| crystal | symmetry | case | functional | remark | result |
|---|---|---|---|---|---|
| CuCo<sub>3</sub>P<sub>4</sub>O<sub>16</sub> | Pm | - | r2SCAN+U | - | elastic constant (C46) 5.8 GPa |
| Ca2PtAu | Amm2 | +2.4% uniaxial strain along [100] | CHGNet 0.3.0 (machine-learned potential) | without LO-TO splitting | top optical phonon 155 cm⁻¹ |
| kesterite SnZnAg<sub>2</sub>Te<sub>4</sub> | - | - | r2SCAN | - | electron-phonon coupling λ with 0.1 holes per atom in r2SCAN 0.31; logarithmic mean energy of the phonons that couple with 0.1 holes per atom in r2SCAN 6.3 meV; superconducting temperature by anisotropic theory with 0.1 holes per atom in r2SCAN 0.0 K; superconducting temperature with 0.1 holes per atom in r2SCAN 0.0 K |
| Zn<sub>5</sub>IrSc<sub>6</sub> | Cmmm | - | r2SCAN | - | nearest neighbours (Sc–Ir) 2.80 Å; nearest neighbours (Sc–Zn) 2.83 Å |